compound, symmetry, theory, volume of the unit cell (24 atoms) [Å³]
In₄AuSr, #63, r2SCAN meta-GGA, 615.1